Task: estimate the r²SCAN+rVV10 result for Ho3O4Cl (Cmcm, #63) (remark: 4f moments left out).
Answer: magnetic moment 0.00 μB per formula unit

Task: estimate the r²SCAN+rVV10 result for ScTe3 (P21/m, #11).
Answer: magnetic moment 0.00 μB per formula unit

Task: estimate the r²SCAN result for Mg3B2N4 (P42/nnm, #134).
Answer: magnetic moment 0.00 μB per formula unit

Task: estimate the r²SCAN result for bismuth scandium oxide (R3m, #160).
Answer: magnetic moment 0.00 μB per formula unit

Q: What does r²SCAN+rVV10 give for AgBiNpS4 (Imma)?
A: The magnetic moment is 0.00 μB per formula unit.

Q: What does HSE give for NaInSi2O6 pyroxene?
A: The magnetic moment is 0.00 μB per formula unit.

Task: estimate the GGA-PBEsol result for TiVNb2O8 (Immm) (remark: another spin order may be lower).
Answer: magnetic moment 2.41 μB per formula unit

Task: estimate the r²SCAN result for distrontium silicate (Pnma, #62).
Answer: magnetic moment 0.00 μB per formula unit

Task: estimate the vdW-DF3-opt2 result for Pd2S3 (Pmmn).
Answer: magnetic moment 0.00 μB per formula unit

Task: estimate the GGA-PBE result for Cs3Mo2Cl9 (R3m).
Answer: magnetic moment 0.00 μB per formula unit

Task: estimate the r²SCAN result for Sc3Ir4In (Im-3m, #229).
Answer: magnetic moment 0.00 μB per formula unit

Task: estimate the GGA-PBEsol result for CrHf2Ge2TaN8 (P2221, #17).
Answer: magnetic moment 0.00 μB per formula unit